Calculated properties

At the r2SCAN+SOC level, Mn6Zn2CN (P4/mmm) shows a magnetic anisotropy constant of -1.06 MJ/m³, a magnetic anisotropy energy of -0.14 meV per magnetic atom and a spin magnetisation of 0.54 T.